Within r²SCAN+rVV10 shifted to the HSE06 gap, C₈H₂₃AgN₂O₅ [P1̄, No. 2] is found to have an E_onset (direct absorption, α = 1/μm) of 5.67 eV, a computed E_onset − Eg of 0.55 eV, an E_onset (direct absorption, α = 10/μm) of 6.90 eV, a direct absorption coefficient at 589 nm of 0.00 per μm and a limiting efficiency of a 0.5-micrometre-thick solar cell based on the direct absorption spectrum of 0.0 %.
Ba₄OS₃ [Pmm2, No. 25] was studied in r²SCAN+rVV10 shifted to the HSE06 gap, where its E_onset (direct absorption, α = 1/μm) equals 3.27 eV, its computed E_onset − Eg equals 0.18 eV, its E_onset (direct absorption, α = 10/μm) equals 3.69 eV, its direct absorption coefficient at 589 nm equals 0.00 per μm and its limiting efficiency of a 0.5-micrometre-thick solar cell based on the direct absorption spectrum equals 2.6 %.
Within r²SCAN+rVV10 shifted to the HSE06 gap, C₁₂H₁₆CdN₂O₈ [C2/m, No. 12] is found to have an E_onset (direct absorption, α = 1/μm) of 5.06 eV, a computed E_onset − Eg of 0.18 eV, an E_onset (direct absorption, α = 10/μm) of 5.32 eV, a direct absorption coefficient at 589 nm of 0.00 per μm and a limiting efficiency of a 0.5-micrometre-thick solar cell based on the direct absorption spectrum of 0.0 %.
NaMnS₂O₈ [P1̄, No. 2] was studied in r²SCAN+U shifted to the HSE06 gap, where its E_onset (direct absorption, α = 1/μm) equals 2.96 eV, its computed E_onset − Eg equals 0.25 eV, its E_onset (direct absorption, α = 10/μm) equals 3.87 eV, its direct absorption coefficient at 589 nm equals 0.00 per μm and its limiting efficiency of a 0.5-micrometre-thick solar cell based on the direct absorption spectrum equals 4.5 %.
Within r²SCAN+U shifted to the HSE06 gap, HfCoLi₄O₆ [C2, No. 5] is found to have an E_onset (direct absorption, α = 1/μm) of 3.24 eV, a computed E_onset − Eg of 0.11 eV, an E_onset (direct absorption, α = 10/μm) of 3.37 eV, a direct absorption coefficient at 589 nm of 0.00 per μm and a limiting efficiency of a 0.5-micrometre-thick solar cell based on the direct absorption spectrum of 2.6 %.
Rb2Mg(TeO3)2 [R-3m] was studied in r²SCAN shifted to the HSE06 gap, where its E_onset (direct absorption, α = 1/μm) equals 5.17 eV, its computed E_onset − Eg equals 0.04 eV, its E_onset (direct absorption, α = 10/μm) equals 5.18 eV, its direct absorption coefficient at 589 nm equals 0.00 per μm and its limiting efficiency of a 0.5-micrometre-thick solar cell based on the direct absorption spectrum equals 0.0 %.
Within r²SCAN+rVV10 shifted to the HSE06 gap, C₆H₈Cl₂N₄ [C2/c, No. 15] is found to have an E_onset (direct absorption, α = 1/μm) of 4.80 eV, a computed E_onset − Eg of 0.15 eV, an E_onset (direct absorption, α = 10/μm) of 5.31 eV, a direct absorption coefficient at 589 nm of 0.00 per μm and a limiting efficiency of a 0.5-micrometre-thick solar cell based on the direct absorption spectrum of 0.0 %.
Within r²SCAN shifted to the HSE06 gap, Y₆SeO₁₂ [R3̄, No. 148] is found to have an E_onset (direct absorption, α = 1/μm) of 4.09 eV, a computed E_onset − Eg of 0.17 eV, an E_onset (direct absorption, α = 10/μm) of 5.56 eV, a direct absorption coefficient at 589 nm of 0.00 per μm and a limiting efficiency of a 0.5-micrometre-thick solar cell based on the direct absorption spectrum of 0.0 %.
Within r²SCAN shifted to the HSE06 gap+SOC, Cs₄AtBr₃ [Cmmm, No. 65] is found to have an E_onset (direct absorption, α = 1/μm) of 4.09 eV, a computed E_onset − Eg of 0.18 eV, an E_onset (direct absorption, α = 10/μm) of 4.98 eV, a direct absorption coefficient at 589 nm of 0.00 per μm and a limiting efficiency of a 0.5-micrometre-thick solar cell based on the direct absorption spectrum of 0.0 %.
Bi5O7I [Ibca] was studied in r²SCAN shifted to the HSE06 gap+SOC, where its E_onset (direct absorption, α = 1/μm) equals 3.35 eV, its computed E_onset − Eg equals 0.27 eV, its E_onset (direct absorption, α = 10/μm) equals 3.64 eV, its direct absorption coefficient at 589 nm equals 0.00 per μm and its limiting efficiency of a 0.5-micrometre-thick solar cell based on the direct absorption spectrum equals 2.1 %.
Within r²SCAN shifted to the HSE06 gap, NbFr₃F₈ [I4̄2m, No. 121] is found to have an E_onset (direct absorption, α = 1/μm) of 6.61 eV, a computed E_onset − Eg of 0.50 eV, an E_onset (direct absorption, α = 10/μm) of 7.39 eV, a direct absorption coefficient at 589 nm of 0.00 per μm and a limiting efficiency of a 0.5-micrometre-thick solar cell based on the direct absorption spectrum of 0.0 %.
Within r²SCAN shifted to the HSE06 gap, Na6NpO6 [R-3] is found to have an E_onset (direct absorption, α = 1/μm) of 5.33 eV, a computed E_onset − Eg of 1.05 eV, an E_onset (direct absorption, α = 10/μm) of 5.45 eV, a direct absorption coefficient at 589 nm of 0.00 per μm and a limiting efficiency of a 0.5-micrometre-thick solar cell based on the direct absorption spectrum of 0.0 %.
Within r²SCAN+U+rVV10 shifted to the HSE06 gap, V₆MgO₅F₁₉ [P1, No. 1] is found to have an E_onset (direct absorption, α = 1/μm) of 3.12 eV, a computed E_onset − Eg of 0.14 eV, an E_onset (direct absorption, α = 10/μm) of 3.78 eV, a direct absorption coefficient at 589 nm of 0.00 per μm and a limiting efficiency of a 0.5-micrometre-thick solar cell based on the direct absorption spectrum of 1.8 %.
C₄H₅N₂SCl [Cmcm, No. 63] was studied in r²SCAN+rVV10 shifted to the HSE06 gap, where its E_onset (direct absorption, α = 1/μm) equals 3.06 eV, its computed E_onset − Eg equals 0.11 eV, its E_onset (direct absorption, α = 10/μm) equals 3.37 eV, its direct absorption coefficient at 589 nm equals 0.00 per μm and its limiting efficiency of a 0.5-micrometre-thick solar cell based on the direct absorption spectrum equals 3.8 %.
Within r²SCAN+rVV10 shifted to the HSE06 gap, K3LaY2Se6 [C2/m] is found to have an E_onset (direct absorption, α = 1/μm) of 3.44 eV, a computed E_onset − Eg of 0.59 eV, an E_onset (direct absorption, α = 10/μm) of 3.60 eV, a direct absorption coefficient at 589 nm of 0.00 per μm and a limiting efficiency of a 0.5-micrometre-thick solar cell based on the direct absorption spectrum of 1.4 %.
La2SiO5 [C2/c] was studied in r²SCAN shifted to the HSE06 gap, where its E_onset (direct absorption, α = 1/μm) equals 6.15 eV, its computed E_onset − Eg equals 0.58 eV, its E_onset (direct absorption, α = 10/μm) equals 6.64 eV, its direct absorption coefficient at 589 nm equals 0.00 per μm and its limiting efficiency of a 0.5-micrometre-thick solar cell based on the direct absorption spectrum equals 0.0 %.